| Crystal | Symmetry | System | Theory | Remark | Result |
|---|---|---|---|---|---|
| LiTi3S6 | P-3m1 | - | r²SCAN+rVV10 | - | largest phonon frequency in the Brillouin zone 433 cm-1; average phonon frequency ⟨ω⟩ 242 cm-1; Debye temperature from the first moment of the phonon density of states 464 K; widest phononic band gap 0 cm-1; zero-point vibrational energy 45.0 meV per atom; specific heat at constant volume at 298 K 0.643 J/(g K) |
| C8H10O4 | P-1 | - | r²SCAN+rVV10 shifted to the HSE06 gap | - | refractive index in the long-wavelength limit 1.76; ε_∞ 3.10; refractive index at 589 nm 1.85; optical birefringence (λ → ∞) 0.607; Δn at 589 nm 0.792; energy at which direct absorption first reaches 1 per micrometre 3.42 eV |
| film of CoPt(001) on ThOTe(001) | - | - | r²SCAN+rVV10 | this method failed a lab check: work of separation | work of separation W_sep 1.34 J m-2 |
| SnSrK2S4 | I-42m | (001) biaxial strain, ε = -1.5% | PBEsol | - | lowest optical phonon frequency at Γ (imaginary shown as negative) 71.06 cm-1; mean electronic dielectric constant ε_∞ 4.907; mean long-wavelength refractive index 2.215; Δn (n_e − n_o) 0.078 |